First-principles data

SrGeSe2 (Cc); HSE; B (HSE06) 28.6 GPa; modulus of rigidity from HSE06 13 GPa; Young's modulus E from the HSE06 hybrid functional 35 GPa
Cd2GeTe4 (I-4); HSE06+D3; B (HSE06) 36 GPa; modulus of rigidity from HSE06 19 GPa; Young's modulus E from the HSE06 hybrid functional 47 GPa; Debye-averaged speed of sound 1.93 km s⁻¹; modulus of rigidity for the most compliant shear plane and direction 10.1 GPa